Simulation summary

formula	space group	functional	result
tetragonal LaN2W	P4/mmm	hybrid DFT (HSE06)	conventional cell volume (4 atoms) 56.87 Å³
trigonal AlP18Sb18Sc35	P3m1	DFT (r2SCAN)	conventional cell volume (Z = 1) 1579 Å³
YGe	I41/amd	DFT (r2SCAN)	conventional cell volume (Z = 8) 365.4 Å³
trigonal Hf2O6Sn	P-3m1	DFT (r2SCAN)	conventional cell volume 97.35 Å³; number of atoms in the cell 9
monoclinic ordered GeS0.5Te0.5	Pm	DFT (LDA)	conventional cell volume 93.85 Å³; number of atoms in the cell 4; volume per atom 23.46 Å³
monoclinic B2MgO5Sr	P2_1/c	DFT (r2SCAN)	conventional cell volume 404.3 Å³; number of atoms in the cell 36
cubic GaOSc3	Pm-3m	DFT (r2SCAN)	conventional cell volume (5 atoms) 81.55 Å³
CsCl-type AlRu	-	DFT (r2SCAN)	conventional cell volume 26.59 Å³; number of atoms in the cell 2; volume per atom 13.30 Å³
tetragonal Ni4Si	I4/m	DFT-PBEsol	conventional cell volume 103.8 Å³; number of formula units Z 2; volume per atom 10.38 Å³
rhombohedral O2ScSn	R-3m	DFT (r2SCAN)	conventional cell volume (hexagonal axes) 178.4 Å³; number of atoms in the cell 12; volume per atom 14.87 Å³
Rb3Tl3MgCl8	R-3m	r2SCAN+rVV10	conventional cell volume (hexagonal axes) 1534 Å³; number of atoms in the cell 45
spinel In2MgO4	-	DFT-PBEsol	conventional cell volume (56 atoms) 717.7 Å³
monoclinic Cs2LiO6Os	Cm	DFT (r2SCAN)	conventional cell volume (20 atoms) 359.6 Å³
orthorhombic Al3Cd4GaY4	Imm2	DFT-PBEsol	conventional cell volume 527.6 Å³; number of formula units Z 2
monoclinic Li7N16Ta11	P2/c	DFT (r2SCAN)	conventional cell volume 665.0 Å³; number of formula units Z 2; volume per atom 9.780 Å³
monoclinic ordered Hf0.5Ti0.5Zr4In	C2/m	hybrid DFT (HSE06)	conventional cell volume (24 atoms) 533.9 Å³
Mn2RhGe	P4/mmm	DFT-PBEsol	conventional cell volume 50.94 Å³; number of atoms in the cell 4
CaAuAgSi2	F222	DFT-PBEsol	conventional cell volume 369.1 Å³; number of atoms in the cell 20
rhombohedral CHgN2	R-3m	PET-OMAD-S (machine-learned potential)	conventional cell volume (hexagonal axes) 166.6 Å³; number of atoms in the cell 12; volume per atom 13.89 Å³
rhombohedral O24Pb8TcZr7	R3	HSEsol	conventional cell volume (hexagonal axes) 1661 Å³; number of atoms in the cell 120
monoclinic Cr2Mg2O7	C2/m	r2SCAN+U	conventional cell volume 257.8 Å³; number of atoms in the cell 22
monoclinic Cl2FHgTl	P2_1/m	rVV10	conventional cell volume (Z = 2) 252.5 Å³
tetragonal AsMn3Pt	P-4m2	HISS	conventional cell volume 107.1 Å³; number of atoms in the cell 5
tetragonal CuNNpO	P4/nmm	DFT (LDA)	conventional cell volume (Z = 2) 89.15 Å³; volume per atom 11.14 Å³
trigonal ClTiZr	P-3m1	vdW-DF-cx	conventional cell volume (6 atoms) 121.4 Å³
tetragonal HfS2	I-42d	PBE+D3(BJ)	conventional cell volume 326.1 Å³; number of atoms in the cell 12
ZrC	P63mc	DFT-PBEsol	conventional cell volume (8 atoms) 116.8 Å³
orthorhombic Sb2SrZn	Pnma	r2SCAN+rVV10	conventional cell volume 441.4 Å³; number of atoms in the cell 16; volume per atom 27.59 Å³
orthorhombic Cu4Ge2LuSi2Y3	Cmcm	r2SCAN+rVV10	conventional cell volume (48 atoms) 881.8 Å³
tetragonal Ba2MgSr	P4mm	MACE-MPA-0 (machine-learned potential)	conventional cell volume 199.0 Å³; number of atoms in the cell 4
orthorhombic CdPbSe2Sn2Te2	Pmmm	DFT (r2SCAN)	conventional cell volume (8 atoms) 234.9 Å³
orthorhombic Hf2InLiO6	Pmm2	DFT-PBEsol	conventional cell volume 139.7 Å³; number of formula units Z 1; volume per atom 13.97 Å³